Computed values

| formula | space group | case | theory | result |
|---|---|---|---|---|
| trigonal Pt₅S₃Se₅Te₂ | P3m1 | -3% biaxial strain in (0001), no Poisson relaxation | r2SCAN+D3(BJ) | lowest Γ-point phonon frequency excluding acoustic modes (imaginary reported as negative) 15.44 cm^-1 |
| trigonal Al₂In₄P₃Sb₃ | P3m1 | +1.6% axial strain in the [112̄0] direction | MACE-MPA-0 (machine-learned potential) | lowest Γ-point phonon frequency excluding acoustic modes (imaginary reported as negative) 25.80 cm^-1 |
| rhombohedral Co₃CuNbTa | R3m | +3% isotropic strain within the (0001) plane | r2SCAN | lowest Γ-point phonon frequency excluding acoustic modes (imaginary reported as negative) -80.43 cm^-1 |
| tetragonal Ba₂FHI₂ | P4̄m2 | - | PBEsol | lowest Γ-point phonon frequency excluding acoustic modes (imaginary reported as negative) 64.87 cm^-1; ε_∞ (isotropic average) 4.375; direction-averaged n(0) 2.092; birefringence n_∥ − n_⊥ relative to the optic axis -0.003 |
| orthorhombic Mo₃Ru₂V₆Zn | Immm | - | PBEsol | lowest Γ-point phonon frequency excluding acoustic modes (imaginary reported as negative) 134.5 cm^-1 |
| hexagonal Ag₄PdSr | P6̄m2 | -3% biaxial strain in (101̄0), no Poisson relaxation | PET-OMAD-S (machine-learned potential) | lowest Γ-point phonon frequency excluding acoustic modes (imaginary reported as negative) 40.86 cm^-1 |
| Lu3AlC | Pm-3m | on the lattice of Y3AlC | HSE06 | lowest Γ-point phonon frequency excluding acoustic modes (imaginary reported as negative) 83.69 cm^-1 |
| tetragonal Hf₂SSeSi₂ | P4mm | at the lattice parameters of Hf₂Ge₂SeS | PET-OMAD-S (machine-learned potential) | lowest Γ-point phonon frequency excluding acoustic modes (imaginary reported as negative) 89.79 cm^-1 |